DFT results

Q: What does r²SCAN give for tetragonal Li2 O4 W1 (I$\bar{4}$)?
A: The unit cell volume is 582.4 Å³ and the number of atoms in the cell is 56.

Q: What does PET-OMat-S (machine-learned potential) give for monoclinic Ag1 Au1 Rh8 (P2/m)?
A: The volume of the conventional unit cell is 147.6 Å³ and the number of formula units Z is 1.

Q: What does r²SCAN give for triclinic Ga1 N5 Y4 (P1)?
A: The unit cell volume is 142.8 Å³ and the number of atoms in the cell is 10.

Task: estimate the r²SCAN result for tetragonal As2 Au6 Ba1 (P4/mmm).
Answer: unit cell volume 188.8 Å³ and number of atoms in the cell 9

Task: estimate the r2SCAN+rVV10 result for monoclinic O13 S4 Sr1 (C2/c).
Answer: volume of the conventional unit cell (72 atoms) 1098 Å³ and volume per atom 15.25 Å³

Q: What does r²SCAN give for trigonal Ba3 Bi2 O9 Te1 (P$\bar{3}$)?
A: The conventional cell volume (30 atoms) is 498.3 Å³.

Task: estimate the r²SCAN result for triclinic Cu13 Ni2 (P$\bar{1}$).
Answer: unit cell volume (15 atoms) 169.0 Å³ and volume per atom 11.27 Å³

Q: What does r2SCAN+rVV10 give for 2H-MoSe$_{2}$?
A: The unit-cell volume is 123.9 Å³ and the number of formula units Z is 2.

Q: What does PBEsol give for tetragonal In1 Rh1 Zr4 (P4/mmm)?
A: The unit-cell volume (Z = 1) is 122.8 Å³ and the volume per atom is 20.47 Å³.

Q: What does optB88-vdW give for tetragonal Ca2 Mg3 Y1 (P4/mmm)?
A: The cell volume V is 175.0 Å³ and the number of formula units Z is 1.

Q: What does HSE03 give for trigonal Bi1 Cu6 Ni3 Sn2 (P3m1)?
A: The cell volume V (Z = 1) is 171.2 Å³ and the volume per atom is 14.26 Å³.

Q: What does r²SCAN give for tuite (Ca$_{3}$(PO$_{4}$)$_{2}$)?
A: The volume of the unit cell (hexagonal axes, Z = 3) is 444.2 Å³ and the volume per atom is 11.39 Å³.

Task: estimate the r2SCANh result for half-Heusler HfPtGe (F-43m).
Answer: conventional cell volume 229.8 Å³, number of formula units Z 4 and volume per atom 19.15 Å³

Task: estimate the rev-vdW-DF2 result for Pb4GeSn3 (P-43m).
Answer: conventional cell volume 312.3 Å³ and number of formula units Z 1

Task: estimate the PBEsol result for tetragonal O1 S1 Zn2 (I$\bar{4}$2d).
Answer: volume of the unit cell 240.5 Å³, number of formula units Z 4 and volume per atom 15.03 Å³

Q: What does PBEsol give for cubic La6 Se8 Y1 (Fm$\bar{3}$m)?
A: The conventional cell volume (60 atoms) is 1717 Å³.

Q: What does r²SCAN give for Cu16Se3S5 (P1)?
A: The unit cell volume (24 atoms) is 399.6 Å³.

Q: What does r2SCAN+rVV10 give for monoclinic Ca1 O4 Rb2 Th1 (P2/m)?
A: The conventional cell volume (8 atoms) is 145.3 Å³.

Q: What does revTPSS give for TaRu3C (Pm-3m)?
A: The conventional cell volume (Z = 1) is 64.55 Å³ and the volume per atom is 12.91 Å³.

Task: estimate the HSEsol+SOC result for tetragonal Cu5 O4 P1 Te1 (P4/nmm).
Answer: volume of the conventional unit cell (22 atoms) 285.7 Å³ and volume per atom 12.99 Å³

Q: What does r2SCAN+rVV10 give for cubic B4 O12 Si3 (I$\bar{4}$3d)?
A: The volume of the unit cell (76 atoms) is 1021 Å³.

Q: What does r2SCAN+D3(BJ)-ATM give for tetragonal Br1 Cl1 F8 Li2 (P$\bar{4}$) (remark: doubtful: it relaxed to a cell whose proportions differ from the given one's by over 8%)?
A: The unit cell volume is 168.2 Å³, the number of atoms in the cell is 12 and the volume per atom is 14.02 Å³.

Q: What does PBE give for tetragonal Al2 Fe1 La3 O9 (P4/mmm)?
A: The conventional cell volume (15 atoms) is 167.7 Å³ and the volume per atom is 11.18 Å³.

Q: What does PBEsol give for LuLiSSe (C2/m)?
A: The unit cell volume is 354.7 Å³, the number of formula units Z is 4 and the volume per atom is 22.17 Å³.

Task: estimate the r²SCAN result for Co3Ni4Rh2 (C2/m).
Answer: unit cell volume 207.2 Å³ and number of atoms in the cell 18

Task: estimate the CHGNet 0.3.0+D3(BJ) (machine-learned potential) result for TiSn2S2Se4 (P3m1).
Answer: volume of the conventional unit cell 200.8 Å³ and number of atoms in the cell 9

Task: estimate the r²SCAN result for RuSe4 (C2/m).
Answer: unit cell volume 216.8 Å³ and number of formula units Z 2

Q: What does SevenNet-0 (machine-learned potential) give for MnP-type FeP (Pnma) (remark: doubtful: it relaxed to a cell whose proportions differ from the given one's by over 8%)?
A: The unit cell volume (Z = 4) is 90.99 Å³ and the volume per atom is 11.37 Å³.

Task: estimate the PBEsol result for orthorhombic O6 Pb2 Sn1 Ti1 (Pmm2).
Answer: conventional cell volume 130.1 Å³ and number of atoms in the cell 10

Task: estimate the r²SCAN result for K3AuC4N4 (R3c).
Answer: unit cell volume (hexagonal axes, Z = 6) 1446 Å³

Task: estimate the GFN1-xTB (tight binding) result for trigonal C6 Ge1 Si5 (P3m1).
Answer: volume of the unit cell (Z = 1) 137.4 Å³

Q: What does r²SCAN give for tetragonal Cu15 Nb2 S20 V3 (P$\bar{4}$2m)?
A: The volume of the conventional unit cell (Z = 1) is 796.4 Å³.